Calculated properties

At the DFT-r2SCAN level, FeCa3N3 [P63/m, #176] shows a Ca 3d contribution to N(EF) in states per eV per Ca atom of 0.095, a Fe 3d contribution to N(EF) in states per eV per Fe atom of 0.32 and a N 2p contribution to N(EF) in states per eV per N atom of 0.14.

At the SevenNet-l3i5 (machine-learned potential) level, Ni3Pd3Co4 [P3m1, #156] shows a minimum optical phonon frequency ω_min at the Γ point (imaginary modes negative) of 29.48 cm-1.

At the DFT-r2SCAN level, Zn3RuZr4 [P4/mmm, #123] shows an elastic constant C11 of 194 GPa, an elastic constant C12 of 104 GPa, an elastic constant C13 of 103 GPa, an elastic constant C33 of 167 GPa, an elastic constant C44 of 63.9 GPa and an elastic constant C66 of 79.2 GPa.

At the r2SCAN+rVV10 level, Tl2PdAs2Se6 [P-3] shows a calculated smallest direct gap including spin–orbit coupling (SOC) of 0.39 eV.

At the r2SCAN+rVV10 level, anti-ThCr2Si2-type Gd2BiO2(001) on a cubic BaO(100) substrate shows a shortest interfacial contact distance of 2.29 angstrom and an interface dipole potential step ΔV of 3.19 eV.

At the HSE06+BSE level, orthorhombic lanthanum indate [Pnma, #62] shows a refractive index at 589 nm including excitonic effects of 2.178.

According to r2SCAN with HSE06 band edges, Ni2Si on a ZnTe(001) substrate (remark: this method failed a lab check: a barrier's change between two contacts on one III–V crystal; this method failed a lab check: a barrier's change between two nitrides or other such compounds on Si or Ge) has an electron injection barrier of 1.36 eV and a hole injection barrier of 0.600 eV.

According to DFT-HSE06, IrPtBa2Sb2 [P-6m2, #187] has a minimum optical phonon frequency ω_min at the Γ point (imaginary modes negative) of 32.83 cm-1.

At the r2SCAN with HSE06 band edges level, a vacancy on the magnesium sublattice in magnesium orthosilicate [P-3m1, #164] (Wyckoff 3f, x = 0.5, y = 0, z = 0.5) shows a charge-state transition level (-2/-1) referenced to the VBM of 2.85 eV and a charge-state transition level (-2/-1) under the CBM of 3.82 eV.

According to DFT-r2SCAN, Nb2RaFr2O7 [C2/m, #12] has an n-type DOS effective mass of 2.1 mₑ, an effective density of states in the conduction band at 300 K of 7.6e+19 per cm³, an energy difference between the first and second conduction bands of 0.05 eV, an effective mass of holes of 3.5 mₑ, a hole DOS mass mdh of 6.2 mₑ and a valence-band effective DOS at 300 K of 3.9e+20 per cm³.

At the r2SCAN+U level, FeMg3O4 [P21/m, #11] shows an average spin moment per Fe atom including induced moments of 4 Bohr magnetons.

At the r2SCAN+rVV10 level, YSO [Cmce, #64] shows a cell volume per atom of 16.4 Å3/atom.

At the DFT-r2SCAN level, Ti3Mn [P4/mmm] shows a minimum titanium–manganese bond distance d_min of 2.55 angstrom and a Ti–Ti nearest-neighbor distance of 2.83 angstrom.

According to DFT-HSE06, C12H28NiP2Se4 [P21/c, #14] (at 6 GPa) has a conduction-band effective mass of 1.92 mₑ.

According to r2SCAN+rVV10, C15 NdMg2(110) on a cubic Dy2O3(110) substrate (remark: this method failed a lab check: work of separation) has a work of separation of 1.43 J/m².

According to HSE06 + spin-orbit coupling, holes in AuCsSe3 [C2/c, #15] has a maximum power factor divided by relaxation time at 300 K with a Seebeck coefficient magnitude of at least 100 μV/K of 6.0 ×10¹⁰ W/(m K² s).

At the DFT-HSE06 level, tungsten(VI) oxide [P21/c, #14] (+2.4% [001]/[010] shear strain) shows a minimum optical phonon frequency ω_min at the Γ point (imaginary modes negative) of 31.54 cm-1.

According to DFT-r2SCAN, Na4FrBr5 [Immm, #71] has a minimum optical phonon frequency ω_min at the Γ point (imaginary modes negative) of -53.40 cm-1, a ⟨ε∞⟩ of 2.666 and a n∞ (orientational average) of 1.633.

According to r2SCAN+rVV10, Al4(P2S6)3 [C2] (at 600 K) has a median mean free path of heat carriers of 37 nm, a v_median of heat-carrying phonons of 3.6 km s⁻¹ and a thermal-conductivity-weighted median phonon lifetime of 8.8 ps.

At the HSE06 + spin-orbit coupling level, electrons in BaZnSi [P63/mmc] shows a 300 K Seebeck coefficient when doped to 1e+18 carriers per cubic centimeter of 1 uV/K, a 300 K Seebeck coefficient when doped to 1e+19 carriers per cubic centimeter of 1 uV/K, a 300 K Seebeck coefficient when doped to 1e+20 carriers per cubic centimeter of 0 uV/K and a 300 K Seebeck coefficient when doped to 1e+21 carriers per cubic centimeter of -7 uV/K.

At the r2SCAN + spin-orbit coupling level, VK3Te2Se2 [Fmm2, #42] shows a spin splitting ΔEVB of 0.00 meV, an energy separation of the spin-split conduction bands of 0.00 meV and a linear spin-splitting coefficient of the conduction band of 0.09 eV Å.

At the DFT-PBEsol level, ordered UNI0.75Cl0.25 [I4mm, #107] shows a cell volume per atom of 22.6 Å3/atom.

According to DFT-HSE06, the sodium-carbon pair (Na_i–C_O) in α-quartz silica has a μ_spin(q = 0) of 1 Bohr magnetons and a μ_spin(q = -1) of 0 Bohr magnetons.

According to DFT-r2SCAN, Co2Zr2Ge [C2/c, #15] has an electron occupation of the 4d subshell per zirconium atom of 3.1, a centre of gravity of the occupied Zr 4d states with respect to the Fermi energy of -2.31 eV, an electron occupation of the 3d subshell per cobalt atom of 7.9, a centre of gravity of the occupied Co 3d states with respect to the Fermi energy of -2.22 eV, an electron occupation of the 4s subshell per germanium atom of 1.4 and a centre of gravity of the occupied Ge 4s states with respect to the Fermi energy of -9.58 eV.

At the r2SCAN with HSE06 band edges level, Ni on Cd's site in rock-salt CdS [Fm-3m] shows a charge-state transition level (+1/+2) referenced to the VBM of 0.26 eV, a charge-state transition level (+1/+2) under the CBM of 0.98 eV, a charge-state transition level (0/+1) referenced to the VBM of 0.65 eV and a charge-state transition level (0/+1) under the CBM of 0.59 eV.

At the r2SCAN with HSE06 band edges level, aluminum on the magnesium site in TiMgCu2S4 [I-42m, #121] (remark: further charges may be stable) shows a charge-state transition level (0/+1) referenced to the VBM of 1.61 eV and a charge-state transition level (0/+1) under the CBM of 0.34 eV.

At the r2SCAN with HSE06 band edges level, Mn3Ir on a-Al2O3 (remark: a learned potential made the glass; doubtful) shows a hole injection barrier of 3.717 eV.

At the DFT-r2SCAN level, a (110)-oriented m-Ni4B3 surface (B termination above B and 2 Ni) shows an outward relaxation of surface B atoms relative to the slab center of -0.17 angstrom.

According to r2SCAN + spin-orbit coupling, electrons in Ca2GeO4 [Fddd] has a 600 K Seebeck coefficient when doped to 1e+18 carriers per cubic centimeter of -477 uV/K, a 600 K Seebeck coefficient when doped to 1e+19 carriers per cubic centimeter of -282 uV/K and a 600 K Seebeck coefficient when doped to 1e+20 carriers per cubic centimeter of -113 uV/K.

According to r2SCAN+U+rVV10 shifted to the HSE06 gap, Li2MnBr6 [R-3] has a n(E ⊥ c) at 589 nm of 1.91 and a real part of the refractive index for E ∥ c at 589 nm of 2.06.

At the DFT-r2SCAN level, Dy2Cr2C3 [C2/m] shows an electron occupation of the 5d subshell per dysprosium atom of 2.0, an electron occupation of the 3d subshell per chromium atom of 5.0, a centre of gravity of the occupied Cr 3d states with respect to the Fermi energy of -2.76 eV, an electron occupation of the 2p subshell per carbon atom of 3.2 and a centre of gravity of the occupied C 2p states with respect to the Fermi energy of -3.60 eV.

According to DFT-r2SCAN, Zn11MnHf [C2/m, #12] has a cell volume per atom of 14.6 Å3/atom.